Task: estimate the PBE0 result for an oxygen monovacancy in ZnGaInO4 (space group P2/m) (ordered alloy phase).
Answer: metastable ε(+2/+1) − Ev 3.10 eV and metastable ε(+1/0) − Ev 2.72 eV

Q: What does r2SCAN give for PdCu14Al (space group Amm2)?
A: The Drude plasma frequency is 5.78 eV, the root-mean-square Fermi velocity is 7.46 ×10⁵ m/s, the ρ0λ product is 12.0 ×10⁻¹⁶ Ω m², the smallest intraband plasma frequency is 5.38 eV, the largest principal plasma frequency is 6.38 eV and the resistivity scaling figure of merit ρλ for the best axis is 10.4 ×10⁻¹⁶ Ω m².

Q: What does r2SCAN+U give for FeAgF5 (space group C2/c)?
A: The elastic stiffness constant C46 is -6.4 GPa.

Q: What does HSE06+D3 give for TlSiS3 (space group P-31m)?
A: The minimum optical phonon frequency ω_min at the Γ point (imaginary modes negative) is 26.38 cm⁻¹.

Task: estimate the r2SCAN result for Pd2HfSi2 (space group I4/mmm).
Answer: σ_abs/V for a small spherical nanoparticle in water at λ = 400–700 nm 18 μm²/μm³ and σ_abs/V for a small spherical nanoparticle in water at λ = 700–1350 nm 7.3 μm²/μm³

Task: estimate the r2SCAN result for stannite SnHgCu2S4 (-2% uniaxial strain parallel to [110]).
Answer: minimum optical phonon frequency ω_min at the Γ point (imaginary modes negative) 43.35 cm⁻¹

Task: estimate the r2SCAN result for HfTe (space group P-6m2).
Answer: formation energy -0.77 eV/atom

Task: estimate the r2SCAN with HSE06 band edges result for a Pt5Ga3/AlN(000-1) stack (remark: this method failed its lab check).
Answer: electron Schottky barrier 3.20 eV and hole Schottky barrier 2.40 eV

Task: estimate the r2SCAN result for Ga2Zn2Hf3 (space group Immm).
Answer: EFG tensor eigenvalue Vzz for Zn 3.28 ×10²¹ V/m², EFG asymmetry parameter η at the Zn site 0.35, magnitude of the Zn quadrupole coupling constant 9.68 MHz, highest-frequency Zn NQR line 2.84 MHz, EFG tensor eigenvalue Vzz for Ga 7.23 ×10²¹ V/m² and EFG asymmetry parameter η at the Ga site 0.04

Task: estimate the HSE06 result for MnZnMg14O16 (space group Pmmm).
Answer: largest absolute integrated magnetization in any Mn atomic sphere 4.15 Bohr magnetons

Q: What does r2SCAN give for ZnSc2Se4O12 (space group Pc)?
A: The atomic volume is 15.2 Å3/atom.

Task: estimate the r2SCAN+rVV10 result for NaCs2Se2 (space group C2/m).
Answer: formation energy -1.21 eV/atom